Computed values

Task: estimate the r2SCAN+rVV10 shifted to the HSE06 gap result for ordered Sr3Sb0.5P1.5 (P21/m, #11).
Answer: calculated absorption onset relative to the band gap 0.14 eV, direct-transition absorption onset at α = 10 × 10⁴ cm⁻¹ 2.25 eV, direct optical absorption coefficient α at λ = 589 nm 7.5 per μm and ideal PCE at 0.5 μm absorber thickness (direct transitions only) 27.9 %

Task: estimate the r2SCAN+rVV10 shifted to the HSE06 gap result for Tl2AcSbTe4 (P2/m, #10).
Answer: calculated absorption onset relative to the band gap 0.90 eV, direct-transition absorption onset at α = 10 × 10⁴ cm⁻¹ 1.78 eV, direct optical absorption coefficient α at λ = 589 nm 64 per μm and ideal PCE at 0.5 μm absorber thickness (direct transitions only) 6.0 %

Task: estimate the r2SCAN+rVV10 shifted to the HSE06 gap result for Rb2KNpS4 (P2/m).
Answer: calculated absorption onset relative to the band gap 0.49 eV, direct-transition absorption onset at α = 10 × 10⁴ cm⁻¹ 2.08 eV and ideal PCE at 0.5 μm absorber thickness (direct transitions only) 18.6 %

Q: What does r2SCAN shifted to the HSE06 gap give for Li4Ba3Si2N6 (C2/m, #12)?
A: The calculated absorption onset relative to the band gap is 0.07 eV, the direct-transition absorption onset at α = 10 × 10⁴ cm⁻¹ is 3.58 eV, the direct optical absorption coefficient α at λ = 589 nm is 0.00 per μm and the ideal PCE at 0.5 μm absorber thickness (direct transitions only) is 7.4 %.

Q: What does r2SCAN shifted to the HSE06 gap give for ThPu2O6 (P-3m1, #164)?
A: The calculated absorption onset relative to the band gap is 0.71 eV, the direct-transition absorption onset at α = 10 × 10⁴ cm⁻¹ is 2.99 eV, the direct optical absorption coefficient α at λ = 589 nm is 0.00 per μm and the ideal PCE at 0.5 μm absorber thickness (direct transitions only) is 3.7 %.

Q: What does r2SCAN+U shifted to the HSE06 gap give for Na2CeCoF8 (P2/m, #10)?
A: The calculated absorption onset relative to the band gap is 0.22 eV, the direct-transition absorption onset at α = 10 × 10⁴ cm⁻¹ is 3.92 eV, the direct optical absorption coefficient α at λ = 589 nm is 1.6 per μm and the ideal PCE at 0.5 μm absorber thickness (direct transitions only) is 14.5 %.

Q: What does r2SCAN+rVV10 shifted to the HSE06 gap give for RbLiOsCl6 (P312, #149)?
A: The calculated absorption onset relative to the band gap is 0.05 eV, the direct-transition absorption onset at α = 10 × 10⁴ cm⁻¹ is 1.62 eV, the direct optical absorption coefficient α at λ = 589 nm is 0.00 per μm and the ideal PCE at 0.5 μm absorber thickness (direct transitions only) is 12.6 %.

Q: What does r2SCAN+rVV10 shifted to the HSE06 gap give for C16H12MnN2O4 (P-1, #2)?
A: The calculated absorption onset relative to the band gap is 0.04 eV, the direct-transition absorption onset at α = 10 × 10⁴ cm⁻¹ is 3.10 eV, the direct optical absorption coefficient α at λ = 589 nm is 0.00 per μm and the ideal PCE at 0.5 μm absorber thickness (direct transitions only) is 8.0 %.